DFT results

r2SCAN with HSE06 band edges predicts that a Ge vacancy in GeO14Ti3Y4 (R-3m, rhombohedral) has an unpaired electron count at charge +4 of 0.00, an unpaired electron count at charge +2 of 0.00, an unpaired electron count at charge +1 of 1, an unpaired electron count at charge 0 of 0.00 and an unpaired electron count at charge -4 of 0.00. MACE-MPA-0 (machine-learned potential) gives Hf3Mg2 (R-3m) a softest optical mode frequency at q = 0 (negative if unstable) of 78.23 cm-1. DFT-r2SCAN predicts that the (10-10) face of Er2O2Se (P-3m1, trigonal) (terminated by a half-occupied layer of Se over ErO) has a vertical relaxation of surface selenium (negative towards the centre of the slab) of 0.22 Å. DFT-r2SCAN gives Y2Ga5 intermetallic (C2/m, monoclinic) a formation energy per atom of -0.67 eV/atom. DFT-r2SCAN predicts that CrMn4Al3 intermetallic (P4/mmm, tetragonal) has an average volume per atom of 13.8 A^3/atom. DFT-r2SCAN predicts that BaN2Si (Cmce, orthorhombic) has a modulus of rigidity of 41 GPa and an elastic modulus (E) of 108 GPa. PET-OMat-S (machine-learned potential) gives PtAgCu2 intermetallic (R-3m, rhombohedral) a bulk modulus B0 of 147 GPa. DFT-r2SCAN gives the manganese rhodium silicide MnRh2Si (Fm-3m, cubic) an average volume per atom of 13.1 A^3/atom. GFN1-xTB (tight binding) predicts that Ti2Se3 (R-3m) has an average volume per atom of 20.0 A^3/atom. DFT-HSE06 predicts that the complex formed by substitutional Al on the Zn site and substitutional Cl on the S site in zinc-blende SZn (remark: Al_Zn–Cl_S(+2) is lower with its parts further apart; the host may rearrange around Al_Zn–Cl_S(0)) has a transition level ε(0/2+) measured from the VBM of 2.69 eV and a transition level ε(0/2+) measured down from the CBM of 0.69 eV. DFT-r2SCAN predicts that Na6O(PO4)Br (F-43m) has a phosphorus 3p occupation number per atom of 1.1, an occupied P 3p band centre relative to the VBM of -5.69 eV, an oxygen 2p occupation number per atom of 5.2, an occupied O 2p band centre relative to the VBM of -2.64 eV, a bromine 4p occupation number per atom of 5.7 and an occupied Br 4p band centre relative to the VBM of -2.56 eV. DFT-r2SCAN predicts that the cesium fluoride CsF3 (R-3m, rhombohedral) has an electric field gradient (EFG) Vzz at cesium nuclei of 8.61 ×10²¹ V/m², an EFG asymmetry parameter η at the Cs site of 0.00, a Cs NQCC (absolute value) of 0.714 MHz and a position of the highest-frequency peak in the cesium NQR spectrum of 0.153 MHz. r2SCAN+rVV10 predicts that Os4Se5Te3 (P1, triclinic) has a density of 11.03 g/cm³, an E_compound − E_competing phases of 37 meV/atom and an atomisation energy per atom of 4.82 eV/atom. DFT-r2SCAN predicts that SrCuCrS3 (P21/m) (at 300 K) has a phonon frequency at 50% of cumulative κ_lat (grain size 100 nm) of 58 cm-1 and a phonon frequency at 90% of cumulative κ_lat (grain size 100 nm) of 194 cm-1. DFT-r2SCAN predicts that the strontium yttrium platinum oxide Sr2YPtO6 (Fm-3m, cubic) has an electric field gradient (EFG) Vzz at strontium nuclei of 0.00 ×10²¹ V/m², an electric field gradient (EFG) Vzz at yttrium nuclei of 0.00 ×10²¹ V/m², an electric field gradient (EFG) Vzz at platinum nuclei of 0.00 ×10²¹ V/m², an electric field gradient (EFG) Vzz at oxygen nuclei of 8.65 ×10²¹ V/m², an EFG asymmetry parameter η at the O site of 0.00 and an O NQCC (absolute value) of 5.36 MHz. DFT-PBEsol gives AlMg2O6Sb (R3, rhombohedral) an electron band mass of 0.39 m_e.